Calculated properties

We ran GGA-PBE on In₂NSb [P3m1] and found that its unit-cell volume (Z = 1) is 97.52 Å³ and its volume per atom is 24.38 Å³.
We ran PET-OMAD-S (machine-learned potential) on chalcopyrite ZnSiP₂ [I-42d] and found that its unit-cell volume is 299.5 Å³, its number of atoms in the cell is 16 and its volume per atom is 18.72 Å³.
We ran r²SCAN on VAs₂ [C2/m] and found that its unit-cell volume (Z = 4) is 192.1 Å³.
When CaSi₂ [Fm-3m] is calculated with vdW-DF, the unit-cell volume (12 atoms) is 311.0 Å³ and the volume per atom is 25.92 Å³.
We ran r²SCAN on inverse perovskite Ba₃SiO and found that its unit-cell volume is 618.4 Å³, its number of formula units Z is 4 and its volume per atom is 30.92 Å³.
We ran GGA-PBEsol on GeNiSi [F-43m] and found that its unit-cell volume is 169.8 Å³ and its number of formula units Z is 4.
When Pd₃As₂ [Ibam] is calculated with PET-MAD-S 1.6 (machine-learned potential), the unit-cell volume (Z = 4) is 332.2 Å³.
We ran PBE+D3(BJ) on ZrReS₂Te₂ [P-6m2] and found that its unit-cell volume (Z = 1) is 132.7 Å³.
We ran r²SCAN on paramontroseite VO₂ and found that its unit-cell volume (Z = 4) is 126.6 Å³ and its volume per atom is 10.55 Å³.
We ran GGA-PBE on SnSi5 [P31m] and found that its unit-cell volume is 272.1 Å³ and its number of formula units Z is 2.
We ran GGA-PBEsol on TaSbS₂ [P-6m2] and found that its unit-cell volume (4 atoms) is 81.19 Å³.
When Th2AsS [R-3m] is calculated with r²SCAN, the unit-cell volume (hexagonal axes, 12 atoms) is 303.4 Å³ and the volume per atom is 25.28 Å³.
When Ni2In-type Mg₂Sn is calculated with revTPSS, the unit-cell volume (Z = 2) is 136.0 Å³.
We ran r²SCAN on Sc₃Hf₂ZrNi₆ [C2/m] and found that its unit-cell volume (Z = 2) is 378.7 Å³.
We ran GGA-PBEsol on Al4PAs3 [P3m1] and found that its unit-cell volume (8 atoms) is 177.7 Å³ and its volume per atom is 22.22 Å³.
When Cu3Au-type PtCu₃ is calculated with GGA-PBE, the unit-cell volume (4 atoms) is 51.82 Å³.